DFT results

CsO$_{12}$Te$_{2}$V$_{3}$ in No. 173 / r²SCAN / theoretical bandgap 2.93 eV
pyrite lithium superoxide, (001) surface, 7.2 Å thick film / HSE (remark: doubtful: it includes the strain energy of another functional's geometry) / γ$_{surf}$ -0.45 J m⁻²